Simulation summary

1. La₂Au₂Sn (space group Immm, no. 71): r²SCAN small-sphere absorption in water over the 400–700 nm range 21 μm²/μm³, small-sphere absorption in water over the 700–1350 nm range 5.9 μm²/μm³
2. MgPdTe (space group Pnma): r²SCAN small-sphere absorption in water over the 400–700 nm range 8.7 μm²/μm³, small-sphere absorption in water over the 700–1350 nm range 3.1 μm²/μm³
3. NbFeRh₂ (space group P4/mmm, no. 123): r²SCAN small-sphere absorption in water over the 400–700 nm range 6.8 μm²/μm³, small-sphere absorption in water over the 700–1350 nm range 2.7 μm²/μm³
4. Y₃Ni₃In (space group Cmcm, no. 63): r²SCAN small-sphere absorption in water over the 400–700 nm range 18 μm²/μm³, small-sphere absorption in water over the 700–1350 nm range 5.9 μm²/μm³
5. Mg₃AgGa₄ (space group Immm, no. 71): r²SCAN small-sphere absorption in water over the 400–700 nm range 8.9 μm²/μm³, small-sphere absorption in water over the 700–1350 nm range 2.0 μm²/μm³
6. Rh₅Zn₂SnB₂ (space group P4/mbm, no. 127): r²SCAN small-sphere absorption in water over the 400–700 nm range 16 μm²/μm³, small-sphere absorption in water over the 700–1350 nm range 5.6 μm²/μm³
7. MgFe2RuC (space group P4/mmm): r²SCAN small-sphere absorption in water over the 400–700 nm range 14 μm²/μm³, small-sphere absorption in water over the 700–1350 nm range 6.0 μm²/μm³
8. Ba₅O₄ (space group I4/m, no. 87): r2SCAN+rVV10 small-sphere absorption in water over the 400–700 nm range 7.3 μm²/μm³, small-sphere absorption in water over the 700–1350 nm range 23 μm²/μm³
9. CaCu₆Ge₂ (space group P4/mmm, no. 123): r²SCAN small-sphere absorption in water over the 400–700 nm range 22 μm²/μm³, small-sphere absorption in water over the 700–1350 nm range 5.8 μm²/μm³
10. Sr₂AgZn₅ (space group Cmcm, no. 63): r²SCAN small-sphere absorption in water over the 400–700 nm range 22 μm²/μm³, small-sphere absorption in water over the 700–1350 nm range 3.6 μm²/μm³
11. Ca4P (space group Pm-3m): r2SCAN+rVV10 small-sphere absorption in water over the 400–700 nm range 32 μm²/μm³, small-sphere absorption in water over the 700–1350 nm range 12 μm²/μm³
12. Ta₄MoC₄ (space group I4/m, no. 87): r²SCAN small-sphere absorption in water over the 400–700 nm range 13 μm²/μm³, small-sphere absorption in water over the 700–1350 nm range 4.3 μm²/μm³
13. NiRu2Ir6 (space group C2/m): r²SCAN small-sphere absorption in water over the 400–700 nm range 6.7 μm²/μm³, small-sphere absorption in water over the 700–1350 nm range 1.7 μm²/μm³
14. Sr₂Ni₄SbAs₃ (space group P-4m2, no. 115): r²SCAN small-sphere absorption in water over the 400–700 nm range 24 μm²/μm³, small-sphere absorption in water over the 700–1350 nm range 8.5 μm²/μm³
15. La₃Ir₇Cu₂ (space group R-3m, no. 166): r²SCAN small-sphere absorption in water over the 400–700 nm range 13 μm²/μm³, small-sphere absorption in water over the 700–1350 nm range 3.0 μm²/μm³
16. Ni2HfGe (space group P63/mmc): r²SCAN small-sphere absorption in water over the 400–700 nm range 13 μm²/μm³, small-sphere absorption in water over the 700–1350 nm range 5.9 μm²/μm³
17. Sc₂RuGa₈ (space group P4/mmm, no. 123): r²SCAN small-sphere absorption in water over the 400–700 nm range 12 μm²/μm³, small-sphere absorption in water over the 700–1350 nm range 4.4 μm²/μm³
18. Zr3Ti4 (space group P63/m): r²SCAN small-sphere absorption in water over the 400–700 nm range 13 μm²/μm³, small-sphere absorption in water over the 700–1350 nm range 3.8 μm²/μm³
19. AlB2 (space group P6/mmm): r²SCAN small-sphere absorption in water over the 400–700 nm range 36 μm²/μm³, small-sphere absorption in water over the 700–1350 nm range 1.9 μm²/μm³
20. LuB₂C₂ (space group P4/mbm, no. 127): r²SCAN small-sphere absorption in water over the 400–700 nm range 25 μm²/μm³, small-sphere absorption in water over the 700–1350 nm range 14 μm²/μm³
21. FePdPtAg (space group P4mm, no. 99): r²SCAN small-sphere absorption in water over the 400–700 nm range 14 μm²/μm³, small-sphere absorption in water over the 700–1350 nm range 4.9 μm²/μm³
22. Pd₂Pt₉Sb (space group P4/mmm, no. 123): r²SCAN small-sphere absorption in water over the 400–700 nm range 13 μm²/μm³, small-sphere absorption in water over the 700–1350 nm range 2.7 μm²/μm³
23. TiPd₅Sn (space group P4/mmm, no. 123): r²SCAN small-sphere absorption in water over the 400–700 nm range 9.6 μm²/μm³, small-sphere absorption in water over the 700–1350 nm range 2.2 μm²/μm³
24. YPd₇Sn₂ (space group I4/mmm, no. 139): r²SCAN small-sphere absorption in water over the 400–700 nm range 15 μm²/μm³, small-sphere absorption in water over the 700–1350 nm range 6.2 μm²/μm³
25. YTaIr₂Al (space group I-4m2, no. 119): r²SCAN small-sphere absorption in water over the 400–700 nm range 14 μm²/μm³, small-sphere absorption in water over the 700–1350 nm range 6.6 μm²/μm³
26. Ba₂MgGa₄Al₃ (space group P-4m2, no. 115): r²SCAN small-sphere absorption in water over the 400–700 nm range 12 μm²/μm³, small-sphere absorption in water over the 700–1350 nm range 5.5 μm²/μm³
27. Ca₂NiCu₃Sb₄ (space group P-4m2, no. 115): r²SCAN small-sphere absorption in water over the 400–700 nm range 18 μm²/μm³, small-sphere absorption in water over the 700–1350 nm range 8.3 μm²/μm³
28. Ta₂Nb₅Mo (space group I4/mmm, no. 139): r²SCAN small-sphere absorption in water over the 400–700 nm range 12 μm²/μm³, small-sphere absorption in water over the 700–1350 nm range 4.8 μm²/μm³
29. La2MgAl3 (space group R-3m): r²SCAN small-sphere absorption in water over the 400–700 nm range 14 μm²/μm³, small-sphere absorption in water over the 700–1350 nm range 4.0 μm²/μm³
30. ScMgAl (space group P6₃/mmc, no. 194): r²SCAN small-sphere absorption in water over the 400–700 nm range 14 μm²/μm³, small-sphere absorption in water over the 700–1350 nm range 4.3 μm²/μm³
31. CaAu₇Zn₅ (space group Imm2, no. 44): r²SCAN small-sphere absorption in water over the 400–700 nm range 17 μm²/μm³, small-sphere absorption in water over the 700–1350 nm range 2.5 μm²/μm³
32. Zr₂TaRh₃ (space group Immm, no. 71): r²SCAN small-sphere absorption in water over the 400–700 nm range 11 μm²/μm³, small-sphere absorption in water over the 700–1350 nm range 4.6 μm²/μm³